| compound | space group | functional | remark | result |
|---|---|---|---|---|
| Zn₅In₂Se₈ | I-4m2 | GGA-PBEsol | - | unit cell volume 729.0 Å³; number of formula units Z 2 |
| NdNi₉Si₂ | I4₁/amd | r²SCAN | - | volume of the unit cell 582.7 Å³; number of formula units Z 4 |
| BTe | P-3m1 | PET-MAD-S 1.6+D3(BJ) (machine-learned potential) | - | unit cell volume 81.68 Å³; number of atoms in the cell 4; volume per atom 20.42 Å³ |
| Nb₂O₅ | Pmmn | GGA-PBE | - | unit cell volume (Z = 2) 200.6 Å³ |
| SrHg₂Al₂ | Fmmm | MS-B86bl | - | unit-cell volume (20 atoms) 473.5 Å³; volume per atom 23.67 Å³ |
| LaCoGe₆ | P4/mmm | PET-OMat-S (machine-learned potential) | - | volume of the unit cell 157.3 Å³; number of atoms in the cell 8; volume per atom 19.66 Å³ |
| Cu₅Au₅Al₂ | C2/m | r²SCAN | - | unit cell volume 348.2 Å³; number of formula units Z 2 |
| MgAl5 | P1 | GGA-PBEsol | - | unit-cell volume 103.0 Å³; number of formula units Z 1 |
| CoPt4Ge3 | I4/mmm | GGA-PBEsol | - | unit cell volume (16 atoms) 237.4 Å³ |
| Mo4N3 | Cmmm | r²SCAN | - | cell volume V (Z = 2) 152.5 Å³ |
| Hf2Ir2Au | P4/mbm | r²SCAN | - | unit cell volume 180.2 Å³; number of atoms in the cell 10; volume per atom 18.02 Å³ |
| NaN₃ | I4/mcm | LDA | - | cell volume V 184.3 Å³; number of formula units Z 4; volume per atom 11.52 Å³ |
| MnCo₃Zn₂ | Cmmm | r²SCAN | - | cell volume V (24 atoms) 284.6 Å³; volume per atom 11.86 Å³ |
| HfPt₂SeS₄Te | Cm | optB88-vdW | - | unit cell volume 406.8 Å³; number of formula units Z 2 |
| Ti8Nb | I4/mmm | PET-MAD-S 1.6 (machine-learned potential) | doubtful: it relaxed to a cell whose proportions differ from the given one's by over 8% | conventional cell volume 316.6 Å³; number of formula units Z 2; volume per atom 17.59 Å³ |
| α-CF₄ | - | r2SCAN+D3(BJ) | doubtful: two programs disagree under rev-vdW-DF2 | unit cell volume (20 atoms) 238.1 Å³ |
| BaZn₂Si | P6₃/mmc | PET-MAD-S 1.6 (machine-learned potential) | - | volume of the unit cell 186.9 Å³; number of atoms in the cell 8 |
| FeMoO3 | P-1 | r2SCAN+U | - | cell volume V 113.4 Å³; number of atoms in the cell 10 |
| CeGaO3 | Pnma | r²SCAN | - | conventional cell volume (Z = 4) 233.8 Å³; volume per atom 11.69 Å³ |
| Hf₃B₃N | R-3m | r²SCAN | - | cell volume (hexagonal axes, Z = 6) 475.0 Å³ |
| CsZnTlF₄ | I4mm | rMS-RPBEl | - | conventional cell volume 288.0 Å³; number of atoms in the cell 14 |
| NaNbO₃ | Fddd | HSE06 | - | unit cell volume 1055 Å³; number of formula units Z 16 |
| Ta4SiC2As | P-6m2 | rev-vdW-DF2 | - | cell volume 111.9 Å³; number of atoms in the cell 8 |
| Sn₂Te₂S | C2/m | vdW-DF2 | - | unit cell volume (Z = 2) 334.7 Å³ |